DFT results

crystal & symmetry & case & method & remark & result \\
\hline
C32H22F2N6NiS4 & P-1 & - & r²SCAN+rVV10 shifted to the HSE06 gap & - & refractive index at long wavelengths 1.89; electronic permittivity 3.59; refractive index at 589 nm 1.99; birefringence at long wavelengths 0.357; birefringence at 589 nm 0.449; onset of direct absorption at 1 per μm 2.72 eV \\
junction between SiGe (Ge content 81.25%) and Ge grown on Ge(001) & - & - & HSE06 with spin–orbit coupling & - & electron barrier from the first layer into the second 0.00911 eV; hole barrier from the first layer into the second -0.117 eV; calculated first layer's gap 0.824 eV; calculated second layer's gap 0.716 eV \\
thortveitite-type As₂Co₂O₇ & - & - & r²SCAN+U & - & electron density of states mass 0.38 m_e; effective density of conduction states at 300 K 5.9e+18 per cm³; distance to the next conduction band of its spin 0.74 eV; hole mass 11 m_e; hole density of states mass 18 m_e; effective density of valence states at 300 K 2e+21 per cm³ \\
Fr₂I₆LiY & Fm-3m, cubic & - & r²SCAN+rVV10 & - & highest NQR line (I) 84.6 MHz \\
LaPtSn₃ & Cmmm, orthorhombic & - & r2SCAN & - & volume 26.0 Å³ per atom \\
Bi₂CaSn₂ & R-3m, rhombohedral & (10-10) in-plane biaxial strain of -2% & PET-OMAD-S (machine-learned potential) & - & energy relative to the unstrained cell 4.522 meV/atom; mean in-plane stress, positive in tension -1.143 GPa \\
Sr3Al2TaO9 & P-3m1 & - & r2SCAN & - & calculated band gap with spin-orbit coupling 0.00 eV \\
Ba₂CuNpS₅ & Cmc2₁, orthorhombic & - & r²SCAN+rVV10 & - & electron density of states mass 8.1 m_e; effective density of conduction states at 300 K 5.7e+20 per cm³; distance to the next conduction band of its spin 0.00 eV; hole mass 3.0 m_e; hole density of states mass 5.5 m_e; effective density of valence states at 300 K 3.2e+20 per cm³ \\
Y2Cd3Si2 & C2/m & on the lattice of Y2Al3Si2 & LDA & - & calculated band gap 0.00 eV \\
Al₃AuSi₂Zr₃ & P-62m, hexagonal & - & r2SCAN & - & volume 17.4 Å³ per atom \\
Ga₅RhSc₆ & Cmmm, orthorhombic & - & r2SCAN & - & states at the Fermi level per eV per atom of its element (Sc 3d) 0.47; states at the Fermi level per eV per atom of its element (Rh 4d) 0.55; states at the Fermi level per eV per atom of its element (Ga 4s) 0.039; states at the Fermi level per eV per atom of its element (Ga 4p) 0.17 \\
F₅H₄K & I4₁/a, tetragonal & Ba incorporated on the K sublattice, at the chemical potential limit most favorable to the defect & r²SCAN with HSE06 band edges & - & formation energy with Fermi level in mid gap 0.41 eV \\
ScOsGe & P-62m & (10-10) surface, 18.0 Å film & mBEEF & - & work function 4.18 eV \\
I4/mmm CaO2(001) on F-43m ZnS(100) & - & - & r²SCAN+rVV10 & - & work of separation 0.61 J/m²; shortest distance across 1.98 Å; interface dipole -1.09 eV \\
Eu₂S₄Sn & Pbam, orthorhombic & - & r²SCAN+rVV10 & - & log moment slope with log volume 0.01; hydrostatic bulk modulus 63.2 GPa \\
Ag2(NH3)(N5)2 & P21/c & - & r2SCAN & - & elastic constant (C46) -0.4 GPa \\
Fm-3m YSe(100) on I41/a BaWO4(001) & - & - & r²SCAN+rVV10 & - & shortest distance across 2.37 Å; interface dipole 0.45 eV \\
C₂N₂O & Cmce, orthorhombic & - & rVV10 & without LO-TO splitting & highest zone-center phonon 2285 cm⁻¹ \\
BaCuLaS₃ & Pnma, orthorhombic & - & r2SCAN & - & volume 23.8 Å³ per atom \\
C₂MgNi & P4/nmm, tetragonal & - & r2SCAN & - & formation energy 0.13 eV per atom \\
Bi₂CrMgO₆ & P-1, triclinic & - & r²SCAN+U & - & field gradient Vzz (Bi) -13.6 ×10²¹ V/m²; field gradient's asymmetry (Bi) 0.16; quadrupole coupling size (Bi) 139 MHz; highest NQR line (Bi) 23.1 MHz; field gradient Vzz (Mg) -0.63 ×10²¹ V/m²; field gradient's asymmetry (Mg) 0.54 \\
InN & F-43m & (110) surface & r2SCAN & - & surface energy 1.53 J/m² \\
AgCuIn₂Se₂Te₂ & C2, monoclinic & - & r²SCAN with spin–orbit coupling & The undoped crystal's own electrons and holes change the coefficient by 10 μV/K or more up to 10¹⁸ per cm³ at 300 K, up to 10¹⁹ at 600 K and up to 10²⁰ at 900 K, and the second set's often at heavier doping and lower temperature too. Those values, of which some even have their sign reversed, hang on the gap, and on giving electrons and holes the same relaxation time. r2SCAN usually makes a gap too narrow. HSE06 gives these bands a gap of 0.65 eV & undoped conductivity over relaxation time (third, 300 K) 0.053 ×10¹⁸ per Ω m s; undoped conductivity over relaxation time (third, 600 K) 0.50 ×10¹⁸ per Ω m s; undoped conductivity over relaxation time (third, 900 K) 1.3 ×10¹⁸ per Ω m s \\
Ga₃InP₄ & P3m1, trigonal & (10-10) in-plane biaxial strain of -3.6% & PET-OMat-S (machine-learned potential) & - & volume 21.2 Å³ per atom \\